Simulation summary

Formula  Symmetry  Functional  Unit cell volume (Z = 8) [Å³]
MnCrOF2  #1  r2SCAN+U  517.2